Fe3Co2B4 (Immm, no. 71) by a learned potential, quasi-harmonic to first order, at constant pressure, on a structure that the potential relaxed and DFT didn't -> heat capacity at constant pressure at 300 K by a learned potential 169.2 J/(mol K)